MACE-MPA-0 (machine-learned potential) predicts that the indium bismuth oxide InBiO4 (#65) has a volume of the conventional unit cell (12 atoms) of 168.6 Å³.
LDA gives Pb4Sb2S5Te2 (R-3m) a volume of the conventional unit cell (hexagonal axes) of 1031 Å³ and a number of atoms in the cell of 39.
r2SCAN+U predicts that O3-NaCrO2 has a volume of the conventional unit cell (hexagonal axes, 12 atoms) of 121.9 Å³.
PBEsol gives AgGaSe2 (Pmn21) a volume of the conventional unit cell of 197.1 Å³ and a number of atoms in the cell of 8.
MACE-MPA-0 (machine-learned potential) gives CuCl (Fm-3m) a volume of the conventional unit cell of 136.3 Å³ and a number of formula units Z of 4.
PBEsol gives Bi2 Ge2 Te5 (#8) a volume of the conventional unit cell of 563.7 Å³, a number of atoms in the cell of 18 and a volume per atom of 31.32 Å³.
r²SCAN predicts that C1 Si3 (#59) has a volume of the conventional unit cell of 118.5 Å³, a number of atoms in the cell of 8 and a volume per atom of 14.82 Å³.
r²SCAN gives Sr2LaAl9 intermetallic (#166) a volume of the conventional unit cell (hexagonal axes, 36 atoms) of 777.5 Å³ and a volume per atom of 21.60 Å³.
PET-OMat-S (machine-learned potential) gives CaAl2PbSi (P3m1) a volume of the conventional unit cell (Z = 1) of 123.5 Å³ and a volume per atom of 24.70 Å³.
SevenNet-l3i5 (machine-learned potential) predicts that LaTiNi2Zn intermetallic (#119) has a volume of the conventional unit cell (Z = 2) of 175.7 Å³.
PBEsol gives wurtzite CdTe (#186) a volume of the conventional unit cell (Z = 2) of 135.5 Å³ and a volume per atom of 33.87 Å³.
r²SCAN gives Al1 Bi2 Ga2 In1 P2 (#38) a volume of the conventional unit cell of 433.6 Å³, a number of atoms in the cell of 16 and a volume per atom of 27.10 Å³.
r2SCAN+D3(BJ)-ATM gives Cu3 Nb1 S2 Se2 (#35) a volume of the conventional unit cell of 338.4 Å³ and a number of atoms in the cell of 16.
PET-OMat-S (machine-learned potential) predicts that CaIrAu intermetallic (#74) has a volume of the conventional unit cell of 235.4 Å³ and a number of formula units Z of 4.
PBEsol gives TaAu3 intermetallic (#123) a volume of the conventional unit cell of 68.03 Å³ and a number of atoms in the cell of 4.
PBEsol gives the thallium telluride Tl2Te5 (#87) a volume of the conventional unit cell of 470.8 Å³ and a number of atoms in the cell of 14.
MACE-MPA-0 (machine-learned potential) predicts that La5 P4 Sb1 (#71) has a volume of the conventional unit cell of 583.1 Å³ and a number of atoms in the cell of 20.
BEEF-vdW gives lacunar spinel GaV4S8 (#216) a volume of the conventional unit cell of 932.9 Å³, a number of atoms in the cell of 52 and a volume per atom of 17.94 Å³.
MACE-MPA-0 (machine-learned potential) gives the hafnium titanium oxide HfTiO4 (#7) a volume of the conventional unit cell (12 atoms) of 131.4 Å³ and a volume per atom of 10.95 Å³.
MACE-MPA-0 (machine-learned potential) gives the sodium lanthanum tin oxide NaLaSn2O6 (#121) a volume of the conventional unit cell of 265.4 Å³ and a number of atoms in the cell of 20.
PET-MAD-S 1.6+D3(BJ) (machine-learned potential) predicts that tetragonal ZrO2 has a volume of the conventional unit cell of 67.13 Å³, a number of formula units Z of 2 and a volume per atom of 11.19 Å³.
MACE-MPA-0 (machine-learned potential) predicts that BaZrNi8Sn2 (Cmmm) has a volume of the conventional unit cell of 379.5 Å³, a number of atoms in the cell of 24 and a volume per atom of 15.81 Å³.
r²SCAN predicts that Ni3Ti-type HfPd3 has a volume of the conventional unit cell of 251.7 Å³ and a number of formula units Z of 4.
r2SCAN+rVV10 gives AgMg2InS4 (I-42m) a volume of the conventional unit cell of 373.4 Å³, a number of atoms in the cell of 16 and a volume per atom of 23.34 Å³.
PBEsol predicts that Ta (Im-3m) has a volume of the conventional unit cell (2 atoms) of 35.39 Å³.
EAM (force field) predicts that Zr2Ni intermetallic (#140) has a volume of the conventional unit cell of 213.4 Å³, a number of formula units Z of 4 and a volume per atom of 17.78 Å³.
MS1 gives Al2 As1 Ga2 P1 Sb2 (#5) a volume of the conventional unit cell of 405.0 Å³ and a number of atoms in the cell of 16.
r²SCAN gives SrMg5 intermetallic (#194) a volume of the conventional unit cell (Z = 6) of 1007 Å³.
SevenNet-0 (machine-learned potential) gives Ga1 In3 S4 Te2 (#8) a volume of the conventional unit cell (20 atoms) of 604.6 Å³ and a volume per atom of 30.23 Å³.
PET-MAD-S 1.6+D3(BJ) (machine-learned potential) gives bixbyite In2O3 (Ia-3) a volume of the conventional unit cell (Z = 16) of 1039 Å³.
PET-OMAD-S+D3(BJ) (machine-learned potential) gives CO2 (Pa-3) a volume of the conventional unit cell of 176.0 Å³ and a number of formula units Z of 4.
PBEsol gives Ta3Ir6Cu2Au (Immm) a volume of the conventional unit cell of 351.4 Å³ and a number of atoms in the cell of 24.